rhombohedral MgCdSeTe [R3m] was studied in PET-MAD-S 1.6 (machine-learned potential), where its unit cell volume (hexagonal axes) equals 369.3 Å³ and its number of formula units Z equals 3. monoclinic GaAl4As2Sb3 [Cm] was studied in r²SCAN, where its unit cell volume equals 531.6 Å³ and its number of atoms in the cell equals 20.